Simulation summary

When the (110) surface of BaLaBS4 (P21/m) (ending in B over half a plane of S and S) is calculated with r2SCAN, the directionally averaged tensile surface stress is 0.6 N/m.
When Ta2Mn3Sn (P6_3/mmc) is calculated with r2SCAN, the average Bader charge of Ta is 0.57 e, the average Bader charge of Mn is -0.14 e and the average Bader charge of Sn is -0.73 e.
We ran r2SCAN+U on a (010)-oriented Ni3Se4O10Cl2 surface (C2/m) (terminated by half a plane of NiCl2 over 3 O) and found that its theoretical electronic band gap of the surface is 2.95 eV.
When lithium at the strontium position (Li(Sr)) in Sr6SeS5 (C2/m) (8j site at (0.25, 0.33, 0.75), most favorable growth conditions for the defect) is calculated with r2SCAN+rVV10 with HSE06 band edges, the ΔEf(q = +3) with the Fermi energy at the VBM is 1.09 eV, the ΔEf(q = +2) with the Fermi energy at the VBM is 1.41 eV, the ΔEf(q = +1) with the Fermi energy at the VBM is 1.76 eV, the ΔEf(q = 0) with the Fermi energy at the VBM is 1.58 eV and the ΔEf(q = -1) with the Fermi energy at the VBM is 2.26 eV.